Computed values

At the MACE-MPA-0 (machine-learned potential) level, IrRu2NiGe2 [P-4m2] shows a cell volume of 84.35 Å³ and a number of atoms in the cell of 6.
At the r2SCAN level, La₅YAl₂C₂ [I4/mmm] shows a volume of the unit cell of 551.3 Å³, a number of formula units Z of 2 and a volume per atom of 27.56 Å³.
At the r2SCAN level, ZrNi₂Cu₂Al₈ [Fmmm] shows a unit-cell volume of 732.7 Å³ and a number of atoms in the cell of 52.
According to PBEsol, YInGa₂O₆ [R3] has a unit cell volume (hexagonal axes, Z = 3) of 336.7 Å³.
According to PET-OMat-S (machine-learned potential), CdHgS₂ [Cm] has a conventional cell volume of 424.9 Å³, a number of formula units Z of 4 and a volume per atom of 26.55 Å³.
According to r2SCAN+rVV10, Bi₄SnSe₇ [P-3m1] has a unit-cell volume (Z = 1) of 344.3 Å³.
At the PBEsol level, Ti₃MoFe₂ [P4/mmm] shows a unit cell volume (Z = 1) of 80.29 Å³.
According to r2SCAN+rVV10, CsLi₁₁TaSb₃S₁₆ [P2₁] has a unit cell volume of 1498 Å³ and a number of formula units Z of 2.
According to rVV10, C₄H₂₄Cl₂N₈NiO₈S₄ [P-1] has a unit-cell volume of 501.4 Å³ and a number of formula units Z of 1.
According to MACE-MPA-0 (machine-learned potential), Pb₂HfNbSe₆ [P4/mmm] has a volume of the unit cell (Z = 1) of 269.9 Å³.
According to PBE, NbWO₅ [I4mm] has a conventional cell volume of 261.7 Å³, a number of formula units Z of 2 and a volume per atom of 18.69 Å³.
According to HSE06, BaTcN₃ [Cmcm] has a unit cell volume (20 atoms) of 321.2 Å³.
According to r2SCAN, MgMn₂Fe₄Sn₆ [Cmmm] has a unit cell volume of 460.2 Å³, a number of formula units Z of 2 and a volume per atom of 17.70 Å³.
At the r2SCAN level, zirconium monosilicide [Fm-3m] shows a unit cell volume of 157.7 Å³, a number of atoms in the cell of 8 and a volume per atom of 19.71 Å³.
According to r2SCAN, K₂LaO(AsO₄) [Pna2₁] has a unit cell volume (Z = 4) of 596.9 Å³.
At the r2SCAN level, Ga2B2N3As [R3m] shows a unit cell volume (hexagonal axes) of 257.3 Å³ and a number of atoms in the cell of 24.
According to LDA, Ca₃Ta₂O₈ [R-3m] has a unit cell volume (hexagonal axes, Z = 3) of 531.0 Å³.
At the CHGNet 0.3.0 (machine-learned potential) level, W₂AlInO₈ [C2/c] shows a volume of the unit cell of 561.7 Å³, a number of atoms in the cell of 48 and a volume per atom of 11.70 Å³.
According to PBE, KIn₂CSb [P4mm] has a unit cell volume of 146.3 Å³ and a number of formula units Z of 1.
According to r2SCAN, Cs₃RbHg₄ [P1] has a unit-cell volume of 378.8 Å³ and a number of atoms in the cell of 8.
According to r2SCAN, Nb2In [Cmcm] has a unit cell volume of 228.7 Å³ and a number of atoms in the cell of 12.
According to r2SCAN, CoNiAs₂ [P-3m1] has a volume of the conventional unit cell of 55.12 Å³, a number of formula units Z of 1 and a volume per atom of 13.78 Å³.
At the LDA level, AlIn2B3N6 [P31m] shows a unit-cell volume of 112.1 Å³ and a number of atoms in the cell of 12.
At the revPBE level, Pd₂HfIn [Fm-3m] shows a cell volume V of 292.6 Å³ and a number of atoms in the cell of 16.
At the SevenNet-l3i5 (machine-learned potential) level, PdRh₃Ni [Cm] shows a volume of the conventional unit cell of 139.8 Å³ and a number of atoms in the cell of 10.
According to revTPSS, ScPd₂Mg₂ [P-3m1] has a cell volume V (5 atoms) of 96.78 Å³ and a volume per atom of 19.36 Å³.
According to r2SCAN, Pb₃ZrSn₂O₉ [Amm2] has a volume of the conventional unit cell of 423.8 Å³ and a number of formula units Z of 2.
At the vdW-DF3-opt1 level, Cd₂SeTe [P4/nmm] shows a volume of the conventional unit cell (8 atoms) of 199.8 Å³.
At the PBEsol level, Pb₂GaTaN₄ [P4mm] shows a volume of the conventional unit cell (8 atoms) of 117.0 Å³.
At the PBE+D3 level, CdI2-type tin(IV) selenide shows a cell volume of 80.65 Å³ and a number of formula units Z of 1.
According to r2SCAN+rVV10, VWSe2S2 [P-6m2] has a cell volume of 115.4 Å³ and a number of atoms in the cell of 6.
According to r2SCAN, V5C4N [R-3m] has a volume of the conventional unit cell (hexagonal axes, Z = 3) of 265.5 Å³.